r²SCAN+rVV10 with HSE06 band edges predicts that a V_In center in triclinic In2ZnTe3Se (P1, triclinic) (1a site at (0.48, 0.52, 1.0)) has a (+/-) level relative to the valence band maximum of 0.46 eV, a (+/-) level's depth below the conduction band minimum of 1.19 eV, a (2-/3-) level relative to the valence band maximum of 1.41 eV and a (2-/3-) level's depth below the conduction band minimum of 0.23 eV.
DFT-r2SCAN predicts that monoclinic MnBaLiS3 (P21/m, monoclinic) has an electron effective mass along b of 0.39 mₑ, an effective mass of electrons at an angle of 2° to the crystallographic c axis of 5.2 mₑ and a m_e* (2° from a*) of 17 mₑ.
r²SCAN+U gives monoclinic CoNiP4O12 (C2/c, monoclinic) (at a temperature of 600 K) a 100 × F_cubic/F_harmonic at classical thermal displacements of 18, a four-phonon share of heat-carrying phonon scattering in per cent of 40 and a coherence contribution to lattice thermal conductivity in percent of 57.
r²SCAN+rVV10 predicts that monoclinic ZnMnSr2O2Se2 (Cm, monoclinic) has an electron band mass of 0.23 mₑ.
DFT-r2SCAN gives hexagonal Ir3LaGe2 (P6/mmm, hexagonal) an unscreened Drude plasma energy of 5.09 eV, a minimum unscreened plasma energy over polarizations of 2.94 eV, an energy of the lowest plasmon mode of 15.03 eV, a Q_LSP (−ε′/ε″) at 633 nm of 0.11, a solar absorptivity of the opaque material of 40 % and a daylight transmittance of a 10 nm film of 26 %.
DFT-r2SCAN gives Heusler InMnCu2 a copper phonon band centre of 131 cm⁻¹, a manganese phonon band centre of 163 cm⁻¹ and an indium phonon band centre of 128 cm⁻¹.
DFT-r2SCAN predicts that a (210) slab of zincblende MgS (terminated by half a layer of Mg, with S beneath) has a mean surface excess energy per unit area of 0.93 J m⁻², an occupied surface-state energy referenced to the valence band top of 0.73 eV, a surface LUMO depth below the bulk conduction band minimum of 0.18 eV and a mean surface stress (f_xx + f_yy)/2 (tension positive) of 0.4 N/m.
r²SCAN+U gives Fe-langasite NbFe3Ba3Si2O14 a per cent change in a-axis length for a unit-cell volume change of 1 per cent of 0.39 and a percent change in lattice parameter c per 1% change in volume of 0.22.